Computed values

| crystal | method | remark | result |
|---|---|---|---|
| NbGe2(10-10) on an AlAs(110) substrate | r2SCAN+rVV10 | this method failed a lab check: work of separation | work of separation 1.50 J/m² |
| BiOI(001) on a ZrSe3(001) substrate | r2SCAN+rVV10 | - | work of separation 0.243 J/m²; shortest distance across 3.83 Å; interface dipole 0.0365 eV |